| crystal | symmetry | functional | remark | total magnetic moment [μB/formula unit] |
|---|---|---|---|---|
| P2S18 | P-1 | r2SCAN+D4 | - | 0.00 |
| Sr6Ga5 | Immm | r2SCAN meta-GGA | - | 1.04 |
| LiNd$_{2}$HO$_{3}$ | Immm, orthorhombic | r2SCAN meta-GGA | 4f moments left out | 0.00 |
| Bi$_{4}$Nb$_{10}$WTcO$_{36}$ | P$\bar{1}$, triclinic | r2SCAN meta-GGA | the magnetic order is undecided | 3.00 |
| Ta$_{3}$WNiSi | Cmm2, orthorhombic | DFT (PBEsol) | - | 0.00 |
| MgMnCoPt | F$\bar{4}$3m, cubic | r2SCAN meta-GGA | another spin order may be lower | 5.13 |
| RbNi$_{3}$O$_{6}$ | P6$_{3}$/mcm, hexagonal | r2SCAN+rVV10 | - | 0.00 |
| LiSmAg$_{2}$P$_{2}$ | P$\bar{3}$m1, trigonal | r2SCAN+SOC | another spin order may be lower | 5.27 |
| Li$_{2}$Be$_{3}$Si | P6$_{3}$/mmc, hexagonal | r2SCAN meta-GGA | - | 0.00 |
| TbHg | Pm$\bar{3}$m, cubic | HSE06 hybrid DFT | other calculations of this phase find no net moment | 6.68 |
| Tm$_{2}$CoIn$_{8}$ | P4/mmm, tetragonal | r2SCAN meta-GGA | 4f moments left out; the magnetic order is undecided | 0.00 |
| Pb2Mn2S3Te | Pm | DFT-LDA | not the ground state | 10.0 |
| CuFeF$_{6}$ | P2$_{1}$/m, monoclinic | r2SCAN meta-GGA | - | 0.00 |
| Heusler Co2MnTi | Fm-3m | RPBE | - | 4.96 |
| spinel CuTi$_{2}$S$_{4}$ | - | DFT (PBEsol) | - | 0.00 |
| CaY2Se4 | Cmmm | r2SCAN+rVV10 | - | 0.00 |
| Fe$_{6}$Co$_{4}$NiPt | C2/m, monoclinic | DFT-LDA | another spin order may be lower | 23.09 |
| SrAs$_{2}$O$_{4}$ | C2/m, monoclinic | r2SCAN+rVV10 | - | 0.00 |
| CaCu5-type LaCo$_{5}$ | P6/mmm, hexagonal | r2SCAN meta-GGA | - | 7.9 |
| CaAg$_{2}$MgF$_{6}$ | P2$_{1}$/c, monoclinic | r2SCAN+rVV10 | - | 0.00 |
| V$_{4}$SeS$_{7}$ | P3m1, trigonal | HSE06+D3(BJ) | another spin order may be lower | 4.00 |
| Fe3Co2Ni7 | C2 | HSE06 hybrid DFT | another spin order may be lower | 18.56 |
| Sc2Nb2F13 | P-1 | r2SCAN meta-GGA | the magnetic order is undecided | 3.00 |
| Cu4MnSe4 | P-43m | r2SCAN meta-GGA | - | 0.00 |
| GeSb$_{2}$Te$_{4}$ (GST124) | R3m, rhombohedral | r2SCAN+D4 | - | 0.00 |
| SrAs$_{2}$P | C2/m, monoclinic | r2SCAN+rVV10 | - | 0.00 |
| Sn$_{3}$O$_{4}$ (tritin tetroxide) | Pnma, orthorhombic | r2SCAN meta-GGA | - | 0.00 |
| Sr2CuIrO6 | I4/m | r2SCAN+U | - | 0.00 |
| Dy$_{9}$S$_{8}$F$_{11}$ | P6$_{3}$/mmc, hexagonal | r2SCAN+rVV10 | 4f moments left out | 0.00 |
| Pb$_{2}$SnO$_{4}$ (lead-tin yellow type I) | Pbam, orthorhombic | r2SCAN+rVV10 | - | 0.00 |
| W$_{2}$RuB$_{6}$ | Cmcm, orthorhombic | r2SCAN meta-GGA | - | 0.00 |
| BaSc$_{2}$S$_{4}$ | P2$_{1}$/m, monoclinic | r2SCAN+rVV10 | - | 0.00 |